DFT results

According to r²SCANh, Na4CuCl5 [P21/m] has a magnetic moment of 0.00 μB/formula unit.
At the r²SCAN+rVV10 level, CuMn₂Se₄ [C2/m] (remark: another spin order may be lower) shows a magnetic moment of 7.00 μB/formula unit.
At the DFT (r2SCAN) level, hexagonal tungsten silicide [P6₂22] shows a magnetic moment of 0.00 μB/formula unit.
At the PBEsol+SOC level, Mn₃Ga [P6₃/mmc] (remark: not the ground state) shows a magnetic moment of 3.11 μB/formula unit.
According to r²SCAN+rVV10, VCr₂CoAs₃ [P3̄m1] has a magnetic moment of 0.67 μB/formula unit.
At the DFT (PBEsol) level, AcHgTl [P63mc] shows a magnetic moment of 0.00 μB/formula unit.
At the r²SCAN+U+rVV10 level, BaCrSn₂Cl₈ [P1̄] shows a magnetic moment of 0.00 μB/formula unit.
According to r²SCAN+rVV10, K₃Sr₅Sm₄AsS₁₁ [Pmma] (remark: 4f moments left out) has a magnetic moment of 0.00 μB/formula unit.
According to DFT (r2SCAN), Ti₄CN₃ [Pm3̄m] has a magnetic moment of 0.00 μB/formula unit.
According to vdW-DF2, YMn₂Zn [R3m] has a magnetic moment of 0.00 μB/formula unit.
At the r²SCAN+U level, Hg₂Ni₃TeO₈ [R3̄m] shows a magnetic moment of 0.00 μB/formula unit.
According to hybrid DFT (HSE06), AgTiTaO5 [P-1] has a magnetic moment of 0.00 μB/formula unit.
According to r²SCAN+rVV10, Cs₂Cl₃ [P4₂/mnm] has a magnetic moment of 0.00 μB/formula unit.
According to DFT (PBEsol), PtCo2PdNi4 [Pmmm] (remark: another spin order may be lower) has a magnetic moment of 7.09 μB/formula unit.
At the r²SCAN+rVV10 level, MnNi₅Cu₆ [Immm] (remark: another spin order may be lower) shows a magnetic moment of 5.96 μB/formula unit.
At the r²SCAN+D3(BJ)-ATM level, KReCl6 [R-3] (remark: another spin order may be lower) shows a magnetic moment of 2.0 μB/formula unit.